Calculated properties

MgAg9Al2 (P4/mmm) by r2SCAN -> silver 4d occupation number per atom 9.8, centroid of the occupied Ag 4d PDOS (E_F = 0) -5.22 eV, aluminum 3p occupation number per atom 2.6, centroid of the occupied Al 3p PDOS (E_F = 0) -3.45 eV